First-principles data

| crystal | space group | functional | result |
|---|---|---|---|
| rhombohedral Cs2B12I12 | R-3 | DFT-r2SCAN | unit cell volume (hexagonal axes, Z = 6) 5025 Å³; volume per atom 32.21 Å³ |
| monoclinic RbLuSn2O6 | C2/m | r²SCAN+rVV10 | unit-cell volume 624.8 Å³; number of atoms in the cell 40 |
| orthorhombic GeSi2O6 | C222 | DFT-PBE | cell volume (18 atoms) 268.4 Å³ |
| rhombohedral Eu3Pt7B2 | R-3m | DFT-r2SCAN | unit cell volume (hexagonal axes, 36 atoms) 612.7 Å³ |
| alpha-GeSe | Pnma | DFT-r2SCAN | cell volume (Z = 4) 198.2 Å³ |
| Y2Sc2Si3 | P-6m2 | PET-OMat-S (machine-learned potential) | unit cell volume (7 atoms) 178.4 Å³ |
| cubic Zr2MoAu | Fm-3m | DFT-r2SCAN | unit cell volume (16 atoms) 305.0 Å³ |
| monoclinic YCl3 | C2/m | PBE+D3(BJ) | volume of the unit cell (16 atoms) 479.3 Å³; volume per atom 29.96 Å³ |